{"compound": "Fm-3m HfO2(110) on F-43m BeSe(110)", "method": "r2SCAN+rVV10", "W_sep [J m⁻²]": 1.82, "shortest film–substrate distance [Å]": 1.59, "interface dipole [eV]": -2.21}
{"compound": "P63/mmc C(0001) on R-3c AlF3(0001)", "method": "r2SCAN+rVV10", "remark": "this method failed a lab check: work of separation", "W_sep [J m⁻²]": 0.17}
{"compound": "Ca(111)–Mo-terminated Mo2B(001) interface", "method": "r2SCAN+rVV10", "W_sep [J m⁻²]": 2.24, "metal–substrate work of adhesion Wa (not exceeding 2σ_metal) [J m⁻²]": 1.12, "contact angle [°]": 0, "interlayer distance at the interface [Å]": 2.66}
{"compound": "bilayer Ti5P2Te4", "method": "r2SCAN+rVV10", "remark": "this method failed a lab check: work of separation", "work of separation W_sep [J m⁻²]": 0.377}
{"compound": "F-43m InSb(100) on Pm-3m BaSnO3(100)", "method": "r2SCAN+rVV10", "W_sep [J m⁻²]": 1.05, "shortest film–substrate distance [Å]": 2.16, "interface dipole [eV]": 0.338}
{"compound": "R-3c Ga2O3(10-11) on P-3m1 Rb2PtC2(11-20), fit 2", "method": "r2SCAN+rVV10", "W_sep [J m⁻²]": 1.10, "shortest film–substrate distance [Å]": 2.42, "interface dipole [eV]": 2.45}
{"compound": "F-43m GaSb(110) on C2/m SrBi2O4(100)", "method": "r2SCAN+rVV10", "W_sep [J m⁻²]": 0.37, "shortest film–substrate distance [Å]": 1.97, "interface dipole [eV]": 2.04}
{"compound": "Fd-3m Ti2C(111) on Pbcn W2C(010)", "method": "r2SCAN+rVV10", "W_sep [J m⁻²]": 5.25, "shortest film–substrate distance [Å]": 2.13}
{"compound": "P63/mmc Mg(0001) on P63/mmc Nb2GaC(0001)", "method": "r2SCAN+rVV10", "W_sep [J m⁻²]": 3.26, "shortest film–substrate distance [Å]": 3.06, "Φ(Mg) − Φ(Nb2GaC) [eV]": -0.885}
{"compound": "Pmc21 ScAlN2(010) [wurtzite (10-10)] on P42/mnm SnO2(100)", "method": "r2SCAN+rVV10", "W_sep [J m⁻²]": 3.27, "shortest film–substrate distance [Å]": 2.18, "interface dipole [eV]": -3.08}
{"compound": "I4/mcm Ta2B(211) on Pnma TiSi(001)", "method": "r2SCAN+rVV10", "W_sep [J m⁻²]": 3.95, "shortest film–substrate distance [Å]": 2.13, "Φ(Ta2B) − Φ(TiSi) [eV]": 0.619}
{"compound": "Pnnm In4Se3(100) on P-4m2 AlGaAs2(001) [zincblende (100)], fit 2", "method": "r2SCAN+rVV10", "W_sep [J m⁻²]": 0.772, "shortest film–substrate distance [Å]": 2.45}